At the r2SCAN level, SrPdIn6 (space group P4/mmm) shows a reflectance at a wavelength of 450 nm of 65 %, a reflectance at a wavelength of 550 nm of 63 %, a reflectance at a wavelength of 633 nm of 65 % and a reflectance at a wavelength of 650 nm of 65 %.

According to r2SCAN, NaBrF2 (space group P63/mmc) has a magnitude of CQ(Br) of 1183 MHz, a highest nuclear quadrupole resonance frequency of bromine of 592 MHz, an electric field gradient Vzz at F of 17.9 ×10²¹ V/m² and a ηQ(F) of 0.00.